[r2SCAN+rVV10] a-Hf21.1Al10.4Y4.3O64.2 (remark: a learned potential made the glass): ρ = 7.442 g/cc, Young's modulus E = 145.000 GPa, mean cation coordination number = 5.860, average distance between bonded atoms = 2.062 Å, energy of formation ΔEf = -3.616 eV/atom
[r2SCAN+U] UCrLaO6 (P-31c, #163): 6d orbital population per U atom (occupied states) = 1.7, band center ε_6d − E_VBM of occupied U states = -4.19 eV, 5f orbital population per U atom (occupied states) = 2.4, band center ε_5f − E_VBM of occupied U states = -2.56 eV, 2p orbital population per O atom (occupied states) = 4.7, band center ε_2p − E_VBM of occupied O states = -2.99 eV
[r2SCAN shifted to the HSE06 gap] Y2PbO5 (Pbam, #55): refractive index na at 589 nm = 2.20, b-axis refractive index at 589 nm = 2.33, refractive index n in the crystallographic c direction at λ = 589 nm = 2.28
[HISS] GaInNAs (R3m, #160), (11-20) slab, thickness t = 7.4 Å: surface IP = 5.43 eV
[GGA-PBEsol] ordered Mg0.25Cd0.75S (P-43m, #215): static dielectric constant = 8.8
[r²SCAN] Ni2PdFe2Mn (Pmmm, #47), under an applied pressure of 1.5 GPa: electronic density of states near the Fermi level (within about 0.4 eV) = 0.611 states/eV per atom, maximum local spin moment = 3.529 μ_B
[r2SCAN+rVV10] Sr2Ge2Bi (P4/mbm, #127): C11 = 79.4 GPa, C12 = 36.4 GPa, C13 = 23.6 GPa, C33 = 95.4 GPa, C44 = 30.1 GPa, C66 = 29.8 GPa
[r2SCAN+rVV10] WNbSeS3 (Pm, #6): interband imaginary permittivity ε″ at 0.5 eV = 29, interband imaginary permittivity ε″ at 0.75 eV = 9.5, interband imaginary permittivity ε″ at 1 eV = 2.1, interband imaginary permittivity ε″ at 1.25 eV = 0.70, interband imaginary permittivity ε″ at 1.5 eV = 0.45, interband imaginary permittivity ε″ at 2 eV = 1.0
[r²SCAN] NbInO3 (P21/c, #14), spin polarisation off: cell volume per atom = 14.5 Å³ per atom
[HSE] Sn2CdMgAs4 (I-4, #82), (001) slab, outermost layer a half-occupied layer of As, subsurface MgSn, from the bulk band edges: surface EA = 4.57 eV
[r²SCAN] Zr4Hf2C3Sb3 (C2/c, #15): Drude plasma energy ħΩ_p = 4.40 eV, Fermi-surface rms average of vF = 5.34 ×10⁵ m/s, ρλ = 14.3 ×10⁻¹⁶ Ω m², lowest Drude plasma frequency = 3.39 eV, largest principal plasma frequency = 4.83 eV, electrical resistivity times electron mean free path (ρ·λ) for transport along the best axis = 12.0 ×10⁻¹⁶ Ω m²
[r2SCAN+rVV10] Sc3SbTe3 (I4132, #214): shear modulus μ = 31.7 GPa, elastic modulus = 78.3 GPa, Poisson's coefficient ν = 0.23, mass density = 5.34 g/cc, bulk modulus (K) = 49.2 GPa, Ranganathan–Ostoja-Starzewski anisotropy index = 0.55
[r²SCAN] Mg contact to H-terminated diamond(110): interface energy = -0.16 J/m2
[rSCAN] double perovskite AuAgCs2Cl6 (I4/mmm, #139), +2.4% [001] uniaxial strain: directional harmonic mean hole mass ⟨1/mh*⟩⁻¹ = 0.378 m₀
[r²SCAN] Fe2Ca2As2N (C2/m, #12): electric field gradient Vzz at Ca = -1.06 ×10²¹ V/m², asymmetry parameter of the electric field gradient at Ca = 0.37, absolute value of eQV_zz/h at the calcium nucleus = 1.05 MHz, max. NQR freq. (Ca) = 0.221 MHz, electric field gradient Vzz at Fe = -3.62 ×10²¹ V/m², asymmetry parameter of the electric field gradient at Fe = 0.90
[r²SCAN] Eu3ReO9B (P63, #173): N(EF) with SOC = 0.88 per eV per atom